Simulation summary

We ran r2SCAN on orthorhombic Li2BaAgCuSe3 in Cmcm, no. 63 and found that its volume is 22.8 Å³/atom.
We ran vdW-DF2 on trigonal Nb2CN in P3m1, no. 156 and found that its volume is 14.7 Å³/atom.